Computed values

- FeSbP2O8 (space group P21/m): r2SCAN+U+rVV10 and HSE06 max. polar LO freq. 1218 cm⁻¹
- MnIn2Zr2S6 (space group C2/m): r2SCAN and PBEsol+U (remark: has imaginary modes) max. polar LO freq. 332 cm⁻¹
- beta-GaO(OH) (space group Pmn21): r²SCAN max. polar LO freq. 2968 cm⁻¹
- Sr2V3O9 (space group P21/c): r2SCAN+U and HSE06 max. polar LO freq. 978 cm⁻¹
- MgZn3Se4 (space group I-42m): r²SCAN max. polar LO freq. 315 cm⁻¹
- Er2BaSi3O10 (space group P21/m): r²SCAN max. polar LO freq. 1089 cm⁻¹
- Bi2Pt4Ti3Sb2 (space group I-42m): r²SCAN max. polar LO freq. 264 cm⁻¹
- GaYTeO6 (space group P-31c): r²SCAN max. polar LO freq. 752 cm⁻¹
- Cr2Cs3Cl9 (space group P63/mmc): r2SCAN+U+rVV10 and HSE06 max. polar LO freq. 374 cm⁻¹
- AlMnF5 (space group Cmcm): r2SCAN+U and HSE06 max. polar LO freq. 759 cm⁻¹